Computed values

PtAsP (P213)
functional: DFT-HSE06
theoretical energy band gap: 1.1 eV

La4BiSb2N2 (C2/m)
functional: r²SCAN+rVV10
theoretical energy band gap: 0.0 eV

TiPt2 (Immm), (010) surface, 11.3 Å film
functional: DFT (LDA)
theoretical energy band gap: 0.0 eV

Hf2GaSi3 (hafnium gallium silicide) (R-3m)
functional: WC
theoretical energy band gap: 0.0 eV